Simulation summary

Calculations on K2HfS3 (Cmcm) with r2SCAN+rVV10 yield an E_form of -1.7 eV/atom.
With r2SCAN, we obtain for SrPt2Ge (Pnma) an E_form of -0.8 eV/atom.